Computed values

Compound & Space group & Theory & Result \\
\hline
AgSbSe & No. 62 & r²SCAN & conventional cell volume (12 atoms) 353.9 Å³ \\
K2TlCl3 & C2/m & r2SCAN+rVV10 & conventional cell volume 1588 Å³; number of atoms in the cell 60; volume per atom 26.47 Å³ \\